Calculated properties

compound; symmetry; functional; elastic constant (C45) [GPa]; elastic constant (C46) [GPa]; elastic constant (C56) [GPa]
Pd1 S4 V2; P-1, no. 2; r²SCAN; -12.7; 1.5; 5.3